Calculated properties

Q: What does MS0 give for MgZn2S3 (I-4m2)?
A: The unit cell volume (12 atoms) is 247.7 Å³.

Task: estimate the PET-OMAD-S (machine-learned potential) result for trigonal CaTlSbBr6 (P312, trigonal).
Answer: unit cell volume (9 atoms) 322.8 Å³